{"compound": "trigonal BaLaPuO6", "space_group": "P-31c", "method": "r2SCAN+U", "magnitude of CQ(La) [MHz]": 95.7, "highest ν_NQR(La) [MHz]": 20.5, "EFG Vzz (O) [×10²¹ V/m²]": 4.74, "asymmetry parameter of the electric field gradient at O": 0.07, "magnitude of CQ(O) [MHz]": 2.94, "highest ν_NQR(O) [MHz]": 0.880}